Calculated properties

Crystal & Space group & Theory & Remark & Result \\
\hline
Ag4Au & Immm, No. 71 & MACE-MPA-0 (machine-learned potential) & - & unit cell volume 179.8 Å³; number of atoms in the cell 10; volume per atom 17.98 Å³ \\
BiBa2I & R-3m, No. 166 & r2SCAN+rVV10 & - & volume of the conventional unit cell (hexagonal axes, Z = 3) 553.0 Å³ \\
Cu3Pt & Pm-3m, No. 221 & HSE12 & - & volume of the conventional unit cell (4 atoms) 51.22 Å³ \\
Hf3NbN2 & Amm2 & PBEsol & - & conventional cell volume (Z = 2) 174.7 Å³ \\
In4SbAs2P & P-42m, No. 111 & LAK & - & cell volume (8 atoms) 247.3 Å³; volume per atom 30.91 Å³ \\
ThGeSe & I4/mmm, No. 139 & rev-vdW-DF2 & - & unit cell volume 288.1 Å³; number of formula units Z 4; volume per atom 24.01 Å³ \\
GaAl2BP4 & Amm2 & LDA & - & volume of the conventional unit cell (Z = 2) 281.9 Å³ \\
CrSnO4 & Cmmm & r2SCAN & - & volume of the conventional unit cell 130.0 Å³; number of formula units Z 2 \\
SnLiCsBr4Cl2 & C2, No. 5 & HSE06 & - & volume of the conventional unit cell 658.2 Å³; number of atoms in the cell 18 \\
VTa2Si6 & C222, No. 21 & r2SCAN & - & conventional cell volume (18 atoms) 249.1 Å³ \\
AlWTa & P-6m2, No. 187 & r2SCAN & - & unit-cell volume 50.29 Å³; number of atoms in the cell 3; volume per atom 16.76 Å³ \\
Ru2Sc7Te2 & Imm2, No. 44 & r2SCAN & - & unit cell volume 484.2 Å³; number of atoms in the cell 22 \\
cobalt (Co) & Fm-3m, No. 225 & optB86b-vdW & - & unit cell volume (4 atoms) 42.36 Å³ \\
In4PAsSb2 & Pm & PET-OMat-S (machine-learned potential) & - & unit cell volume 256.2 Å³; number of formula units Z 1 \\
cubic zinc selenide & - & SevenNet-0+D3(BJ) (machine-learned potential) & - & volume of the conventional unit cell (8 atoms) 181.9 Å³ \\
Fe3Mn2 & Fmmm, No. 69 & r2SCAN & - & cell volume V (Z = 4) 225.3 Å³ \\
CdAgScTe3 & P1 & PBEsol & - & conventional cell volume (6 atoms) 199.2 Å³ \\
Ba2CaPbTi4O12 & I4/mmm & PBEsol & - & unit cell volume (40 atoms) 487.5 Å³ \\
Ga4TeSeS2 & P3m1, No. 156 & PBEsol+D3(BJ) & - & cell volume 183.4 Å³; number of formula units Z 1; volume per atom 22.92 Å³ \\
Hg5S3Se2 & R3m & LDA & - & cell volume V (hexagonal axes, 30 atoms) 782.7 Å³ \\
Ti4TaC5 & I4/m, No. 87 & r2SCAN & - & unit cell volume (20 atoms) 206.9 Å³ \\
Ga2SeTe2 & Cc & PBEsol & - & cell volume (Z = 4) 579.2 Å³ \\
CoW3 & Pm-3n, No. 223 & LDA & doubtful & cell volume 112.5 Å³; number of atoms in the cell 8 \\
TaNbP2 & P4/mmm & PET-OMat-S (machine-learned potential) & - & cell volume (4 atoms) 65.31 Å³ \\